First-principles data

tetragonal MgLaIrGe2 (I-4m2), (100) surface, film thickness 8.3 Å; r²SCAN+SOC; computed band gap: 0.00 eV
Mg2Ir2Zn3 (C2/m); r2SCAN; mean Bader charge (Mg): 1.58 e; mean Bader charge (Ir): -1.85 e; mean Bader charge (Zn): 0.18 e
cubic VTaMnGe (F-43m); r2SCAN (remark: doubtful: a missing or small moment may come from starting with too little spin, or none); density of states within about 0.2 eV of the Fermi level: 1.204 states/eV per atom; mean Fermi velocity: 2.491 10⁵ m/s
monoclinic Ca2Ru2CAs2 (C2/m); r2SCAN; volume: 18.3 Å³ per atom
orthorhombic Nb3RuPt2 (Pmma); r2SCAN; mean Bader charge (Nb): 1.15 e; mean Bader charge (Ru): -0.94 e; mean Bader charge (Pt): -1.25 e
tetragonal Tm10S19 (P4_2/n); r2SCAN; bulk modulus: 95 GPa
cubic RhPdCuSn (F-43m); HSE06; computed band gap: 0.00 eV
hexagonal YRh3Si2 (P6/mmm); r2SCAN; percent change of axes for 1 percent of volume (a): 0.38; percent change of axes for 1 percent of volume (c): 0.23
Fe3Si on Si(110); r²SCAN with HSE06 band edges; electron barrier: 0.398 eV; hole barrier: 0.721 eV
monoclinic HfO2 (P21/c), N on O's site next to a vacancy of O; HSE06; metastable transition level above valence band (+3/+2): 1.47 eV; metastable transition level below conduction band (+3/+2): 4.21 eV; metastable transition level above valence band (+2/+1): 1.09 eV; metastable transition level below conduction band (+2/+1): 4.60 eV
triclinic C30H36S4 (P-1); r²SCAN+rVV10; energy above hull: 114 meV/atom; cohesive energy: 4.73 eV/atom; density: 1.35 g/cm³
tetragonal Au2AgIn2Sn (P-4m2); PET-OMat-S (machine-learned potential); lowest optical phonon at the zone centre (negative if imaginary): 33.78 cm⁻¹
cubic MgHg7Te8 (F-43m), pair: Hg Mg; a learned potential; cost of the cheapest exchange of two atoms by a learned potential, in cells that it relaxed and DFT didn't: -0.03 eV; height of the lowest other order in the smallest cells, or in any if it lies clearly below the crystal, by a learned potential, in cells that it relaxed and DFT didn't: -3 meV per atom
C16H9N3O2 (Cc); r²SCAN+rVV10; electrons per atom (filled shells, N 2p): 3.1; band centre from the valence band top (filled shells, N 2p): -4.36 eV
rhombohedral AuAlS2 (R-3m), mobile holes (h⁺); r²SCAN with spin–orbit coupling; Seebeck coefficient at 300 K (doping 1e+18 per cm³): 639 μV/K; Seebeck coefficient at 300 K (doping 1e+19 per cm³): 441 μV/K; Seebeck coefficient at 300 K (doping 1e+20 per cm³): 248 μV/K; Seebeck coefficient at 300 K (doping 1e+21 per cm³): 96 μV/K
MgHfIrAl (F-43m); BLYP; density of states within about 0.2 eV of the Fermi level: 0.341 states/eV per atom; mean Fermi velocity: 3.576 10⁵ m/s
cubic RhHg4 (Im-3m), (110) surface, sites: 1; RPA, on RPBE's structures (remark: relaxed again to a volume 12% larger than its try's); adsorption energy of OH in the RPA: 1.10 eV
miguelromeroite (Mn5(HAsO4)2(AsO4)2·4H2O); r²SCAN+U; magnetisation: 0.14 T
cubic VFeIrGa (F-43m); r2SCAN; shear modulus: 78.6 GPa; Young's modulus: 210 GPa; Poisson ratio: 0.34; density: 11.6 g/cm³; hydrostatic bulk modulus: 214 GPa; universal anisotropy index: 1.8
KBaAuS2 (P2/c); r²SCAN+rVV10; electron effective mass: 0.58 electron masses
tetragonal LiBS2 (I-42d); r2SCAN; computed smallest direct gap: 2.822 eV
tetragonal Sr2NiPt4Sn3 (P-4m2); r2SCAN; formation energy: -0.70 eV per atom
tetragonal Rh2NiSb (P4/mmm); r²SCAN with spin–orbit coupling; orbital moments (spins along c, Ni): 0.029 μB
NbAuBi (I4/mmm); r2SCAN; volume: 21.9 Å³ per atom